DFT (r2SCAN) run on tetragonal AgAs₂La in P4/nmm finished: density = 7.26 g/cm³, energy above competing phases = 26 meV/atom, cohesive energy = 4.07 eV/atom, states at Fermi level = 0.23 per eV per atom
PBE+SOC run on cubic HfRh₃ in Pm-3m, -3.6% equibiaxial strain in (001) finished: theoretical band gap = 0.00 eV [lab value: unstrained HfRh3 (Cu3Au type, Pm-3m): band gap = 0 eV (a metal, no gap)]
DFT (r2SCAN) run on hexagonal Ag₃O in P6₃22 finished: density = 8.84 g/cm³, energy above competing phases = 84 meV/atom, cohesive energy = 2.91 eV/atom, states at Fermi level = 0.15 per eV per atom
r2SCAN+rVV10 run on monoclinic ClIZr in P2/m finished: least plasma energy over polarisations = 0.92 eV, share of sunlight that a flat surface absorbs = 52 %, plasmonic quality −ε1/ε2 at 633 nm = 0.19, reflectance at 633 nm = 50 %, transmittance of daylight through a film 10 nm thick = 80 %, contrast of the reflectance between polarisations at 633 nm = 47 points
r2SCAN+U run on orthorhombic Br₅KMnRb in Pmmm finished: formation energy = -1.45 eV/atom
DFT (r2SCAN) run on LiMgZn3P3 in Cm finished: formation energy = -0.52 eV/atom
DFT (r2SCAN) run on AgAlS2 in P-4m2 finished: formation energy = -0.88 eV/atom
hybrid DFT (HSE06) run on K2PbCl6 in Fm-3m finished: theoretical least direct gap = 2.22 eV
DFT (LDA) run on AlB2-type MgB2 in P6/mmm, (11-20) surface, 6.1 Å film finished: density of states within about 0.2 eV of the Fermi level = 0.291 states/eV per atom
WC+SOC run on trigonal RhRu in P-3m1 finished: density of states within about 0.2 eV of the Fermi level = 0.996 states/eV per atom, mean Fermi velocity = 4.620 10⁵ m/s
DFT-PBE run on cubic Cu₂GeLi in Fm-3m finished: density = 6.66 g/cm³, energy above competing phases = -6 meV/atom, cohesive energy = 3.28 eV/atom, states at Fermi level = 0.24 per eV per atom
PET-OMat-S+D3(BJ) (machine-learned potential) run on skippenite (Bi2Se2Te) in R-3m, sheet, 2 layers finished: cleavage energy = 0.35 J/m2
r2SCAN+rVV10 run on monoclinic Cl₂NbS₂ in Cm finished: formation energy = -1.18 eV/atom
DFT (r2SCAN) run on BaSrO2 in P63/mmc finished: electron effective mass = 0.69 m_e
DFT (r2SCAN) run on orthorhombic F₆InLu in Imma finished: density = 3.67 g/cm³, energy above competing phases = 64 meV/atom, cohesive energy = 5.03 eV/atom
the RPA on formation and cohesion (on PBEsol's orbitals) run on cubic AgCsH₂ in Fd-3m finished: formation energy by the RPA = -0.07 eV per atom, cohesive energy by the RPA = 2.08 eV per atom